compound, symmetry, system, functional, remark, result, observed
"amorphous aluminum magnesium oxynitride (Mg/(Al+Mg) = 0.47, N/(N+O) = 0.07)", -, -, r2SCAN+rVV10, a learned potential made the glass; this method failed its lab check; its conductivities tend to be low, Allen-Feldman thermal conductivity (100 K) 0.605 W/(m K); Allen-Feldman thermal conductivity (150 K) 0.944 W/(m K); Allen-Feldman thermal conductivity (200 K) 1.19 W/(m K); Allen-Feldman thermal conductivity (250 K) 1.36 W/(m K); Allen-Feldman thermal conductivity (400 K) 1.64 W/(m K); Allen-Feldman thermal conductivity (500 K) 1.73 W/(m K), -
NiO₆Pt₂, P3̄1m, -, r2SCAN+U, -, mean phonon frequency 387 cm-1; Debye temperature of the mean phonon frequency 743 K; widest phonon gap 114 cm-1; zero point energy 72.0 meV/atom; isochoric specific heat at 298 K 0.302 J/(g K), -
a-Si₀.₅₁La₀.₃₄B₀.₁₅O₁.₇₅, -, -, r2SCAN+rVV10, a learned potential made the glass; this method failed its lab check; its conductivities tend to be low, Allen-Feldman thermal conductivity (100 K) 0.350 W/(m K); Allen-Feldman thermal conductivity (150 K) 0.457 W/(m K); Allen-Feldman thermal conductivity (200 K) 0.529 W/(m K); Allen-Feldman thermal conductivity (250 K) 0.580 W/(m K); Allen-Feldman thermal conductivity (400 K) 0.670 W/(m K); Allen-Feldman thermal conductivity (500 K) 0.703 W/(m K), -
Mg2FeNbO6, R3, at 300 K, r2SCAN+U, -, lattice thermal conductivity 7.7 W/(m K); isotopically pure lattice thermal conductivity 7.8 W/(m K); lattice thermal conductivity in 100 nm grains 4.9 W/(m K); lattice thermal diffusivity 2.6 mm²/s; isochoric heat capacity 2.94 MJ/(m³ K); heat capacity weighted anharmonic linewidth percent of frequency 1.7, -
InPt₂Sc, Fm3̄m, -, r²SCAN, -, volume 18 Å³/atom, -
Co₂Sn₃Zr₃, Cmcm, -, r²SCAN, -, field gradient Vzz (Co) -5.03 ×10²¹ V/m²; field gradient's asymmetry (Co) 0.58; quadrupole coupling size (Co) 51.1 MHz; highest NQR line (Co) 10.6 MHz, -
F₂MnNiO₂, P2/c, at 300 K, r2SCAN+U, -, lattice thermal conductivity (a) 13 W/(m K); lattice thermal conductivity (b) 14 W/(m K); lattice thermal conductivity (c) 19 W/(m K), -
VNiRh2, P4/mmm, -, r²SCAN, -, states at the Fermi level 0.48 per eV per atom, -
Pd₃Zn₅, Cmmm, -, r²SCAN, "metallic, and in good metals electrons carry most of the heat", bulk over shear modulus 3.20; longitudinal sound speed 4.57 km/s; transverse sound speed 2.15 km/s; mean sound speed 2.42 km/s; Debye temperature 299 K; minimum lattice thermal conductivity 0.85 W/(m K), -
anti-Ruddlesden–Popper As₂Ca₄O, -, -, an estimate of the branch point (r2SCAN), -, height of the branch point above the valence-band top 0.79 eV, -
Fe₂ScZr, P4/mmm, -, r²SCAN, -, quadrupole coupling size (Zr) 25.2 MHz; highest NQR line (Zr) 7.57 MHz; field gradient Vzz (Fe) 2.83 ×10²¹ V/m²; field gradient's asymmetry (Fe) 0.00, -
AgF₅Fe, C2/c, -, HSE, -, sizes of the largest moments within atomic spheres (Fe) 4.06 μB; sizes of the largest moments within atomic spheres (Ag) 0.61 μB; sizes of the largest moments within atomic spheres (F) 0.14 μB, -
(001) Al₁₀LaRu₂ surface, Cmcm, -, r²SCAN, -, surface energy 1.4 J/m2, -
fluorite CaF₂, -, complex of a lanthanum substitutional on calcium and interstitial hydrogen, PBE0, -, binding energy (positive if they attract) (La_Ca(+1) + H_i(-1) → La_Ca–H_i(0)) 1.00 eV, -
beta-MnS, -, -, r2SCAN+rVV10, -, energy of formation -1.1 eV/atom, "formation enthalpy = -47.6 kcal/mol (β, sphalerite, 298 K)"
Nb2CuC, P63/mmc, -, r²SCAN, -, quadrupole coupling size (Cu) 33.5 MHz; highest NQR line (Cu) 16.8 MHz; field gradient Vzz (C) -0.04 ×10²¹ V/m²; field gradient's asymmetry (C) 0.00, -